First-principles data

PBE+U gives K6Mn7O14 (R-3, no. 148) a maximum atom-resolved spin moment of 3.950 μ_B.
DFT-PBE gives a neutral vacant Ba site in rhombohedral barium titanate (R3m, no. 160) (35-atom supercell) a maximum atom-resolved spin moment of 0.107 μ_B.